Simulation summary

Holes in AgIrS2O8 (space group C2/m) was studied in HSE06 + SOC, where its thermopower at 600 K for a doping level of 1e+18 cm⁻³ equals 778 μV/K, its thermopower at 600 K for a doping level of 1e+19 cm⁻³ equals 579 μV/K, its thermopower at 600 K for a doping level of 1e+20 cm⁻³ equals 380 μV/K and its thermopower at 600 K for a doping level of 1e+21 cm⁻³ equals 179 μV/K. Within r2SCAN, NaICl2 (space group C2/c) (+2% biaxial strain in the (001) plane, other dimensions held) is found to have a lowest zone-center optical phonon frequency (negative if imaginary) of 27.94 cm^-1. A P atom occupying a Si lattice site (P_Si) in HgCu2SiTe2Se2 (space group C2) (in the growth regime where the defect forms most readily) was studied in r²SCAN+rVV10 with HSE06 band edges, where its defect formation enthalpy with the Fermi energy at midgap equals 1.38 eV. Within r²SCAN + SOC, holes in Ba3Si2P4 (space group C2/c) (remark: The undoped crystal's own electrons and holes change the coefficient by 10 μV/K or more up to 10¹⁹ per cm³ at 900 K, and the second set's often at heavier doping and lower temperature too. Those values, of which some even have their sign reversed, hang on the gap, and on giving electrons and holes the same relaxation time. r2SCAN usually makes a gap too narrow. HSE06 gives these bands a gap of 1.24 eV) is found to have a thermopower at 300 K for a doping level of 1e+18 cm⁻³ of 584 μV/K, a thermopower at 300 K for a doping level of 1e+19 cm⁻³ of 386 μV/K, a thermopower at 300 K for a doping level of 1e+20 cm⁻³ of 200 μV/K and a thermopower at 300 K for a doping level of 1e+21 cm⁻³ of 59 μV/K. Within r2SCAN, SnAuAg (space group R-3m) is found to have a silver 4d density of states at the Fermi energy per eV per silver atom of 0.050, a gold 5d density of states at the Fermi energy per eV per gold atom of 0.073, a tin 5s density of states at the Fermi energy per eV per tin atom of 0.068 and a tin 5p density of states at the Fermi energy per eV per tin atom of 0.47. Within r2SCAN, GaPt7Sr2P3 (space group I-4m2) is found to have a Fermi-level density of states g(EF) in the presence of SOC of 0.31 per eV per atom. Within HSE06, Ga4ZnMnO8 (space group F-43m) (-1% (111) biaxial strain) is found to have a theoretical band gap of 2.84 eV. Within r2SCAN, Ti3Co2Au (space group P4/mmm) is found to have a rigidity modulus of 62.1 GPa, a Young modulus of 164 GPa, a transverse contraction ratio of 0.32, a ρ_calc of 8.74 g/cm^3, a bulk modulus (K) of 154 GPa and an AU of 0.55. Within r²SCAN+U, Li5CuP2O8 (space group Pm) is found to have a bulk elastic modulus of 83 GPa. Within r²SCAN+rVV10, MgSnF4 (space group C2) is found to have a net magnetic moment μ of 0.00 μ_B/atom. A neutral missing Pt atom (v_Pt) (next to 2 Si) in Pt5Y2Si2 (space group P4/mmm) (36-atom supercell, referenced to the pure elements) was studied in r²SCAN+SOC (remark: doubtful: it includes the strain energy of another functional's geometry), where its defect formation energy equals 1.72 eV. Within r²SCAN+U+rVV10, VMgTlBr6 (space group C2) is found to have an atomic volume of 31.1 Å³/atom. Within r2SCAN, AlPd5Ti (space group P4/mmm) is found to have a CIE 1976 lightness of 85, a CIE a* of -2, a CIELAB b* (+ yellow, − blue) of -3 and a chroma C* of 3. Within r2SCAN, VZr3 (space group Cmcm) is found to have an atomic volume of 20.8 Å³/atom. A S atom occupying an O lattice site (S_O) in Ca4P6O19 (space group P-1) (Wyckoff position 2i (0.18, 0.97, 0.44)) was studied in r²SCAN with HSE06 band edges, where its zero-phonon transition energy for electron capture by the q = +1 defect equals 6.03 eV, its lattice reorganization energy λ (e⁻ capture, initial q = +1) equals 1.22 eV, its average phonon energy for electron capture in charge state +1 equals 70 meV, its lower bound to the Huang-Rhys S factor for electron capture at a centre in charge state +1 equals 17.5, its configuration-coordinate crossing-point barrier for electron capture by the +1 charge state equals 4.76 eV and its PL peak position for radiative electron capture by the +1 charge state equals 4.81 eV. Ti2MgO4 (space group P1) was studied in r²SCAN+U, where its Ti–O nearest-neighbor distance equals 1.95 Å and its Mg–O nearest-neighbor distance equals 1.97 Å. BiY3K4O8 (space group R-3m) was studied in r2SCAN, where its density of states effective mass for electrons equals 1.5 m0, its effective DOS Nc (T = 300 K) equals 4.5e+19 cm^-3, its energy separation between the two lowest conduction bands equals 0.70 eV, its effective mass of a hole (m*h) equals 1.8 m0, its mh* (DOS) equals 7.6 m0 and its effective density of states in the valence band at 300 K equals 5.3e+20 cm^-3. A missing S atom (v_S) in chalcopyrite silver aluminum disulfide was studied in DD-RSH-CAM, where its (2+/0) CTL above the VBM equals 1.55 eV, its (2+/0) CTL below the CBM equals 2.30 eV, its (0/−) CTL above the VBM equals 3.14 eV and its (0/−) CTL below the CBM equals 0.71 eV. Al3Au6La2 (space group R-3c) was studied in r2SCAN, where its mean Bader charge on lanthanum atoms equals 1.70 e, its mean Bader charge on gold atoms equals -1.36 e and its mean Bader charge on aluminum atoms equals 1.59 e. UAg2Sr2S6 (space group C2/m) was studied in r²SCAN+rVV10, where its energy above the convex hull equals 58 meV per atom, its cohesive energy (E_coh) equals 4.54 eV atom⁻¹, its ρ_calc equals 4.79 g/cm^3 and its heat of formation with spin-orbit effects included equals -1.405 eV atom⁻¹. Within r²SCAN+rVV10, cubic cobalt monosilicide (110) deposited on tetragonal Nb5Se4(100) is found to have a work of separation W_sep of 0.868 J m-2, a closest atomic contact across the interface of 2.27 Å and a Φ(CoSi) − Φ(Nb5Se4) of 0.958 eV. Within r²SCAN+rVV10, a neutral La vacancy in La6ZnSb2 (space group P-62m) (site 3g at 0.76 0 0.5, La-rich) is found to have a defect formation energy of 1.74 eV. InAsO3 (space group R3m) was studied in r2SCAN, where its largest linear electro-optic coefficient equals 2.87 pm/V, its (n³r)_max equals 18.0 pm/V and its maximum n³r/ε with ε along the applied field equals 2.88 pm/V. Al11Be2Ag11Te24 (space group C2) was studied in HSEsol, where its theoretical band gap equals 2.11 eV.